MACE-MPA-0+D3(BJ) (machine-learned potential) gives phenacite-type germanium(IV) nitride a unit cell volume of 174.5 Å³, a number of formula units Z of 2 and a volume per atom of 12.47 Å³.

r²SCAN predicts that calcium thorium phosphate (Pc, #7) has a unit cell volume (Z = 2) of 290.2 Å³ and a volume per atom of 12.09 Å³.